Computed values

DFT (PBE) predicts that orthorhombic HfTiMo2Si4 (Pmm2) has a unit cell volume (8 atoms) of 125.6 Å³ and a volume per atom of 15.70 Å³.
DFT (PBEsol) predicts that tetragonal SrZrN2 (P4/nmm) has a unit cell volume (8 atoms) of 133.2 Å³.
vdW-DF3-opt2 predicts that tetragonal HoPd4Au2Hg (I4/mmm) has a unit cell volume (Z = 2) of 273.9 Å³ and a volume per atom of 17.12 Å³.
DFT (PBEsol) gives antifluorite Rb2O a unit cell volume (12 atoms) of 299.3 Å³.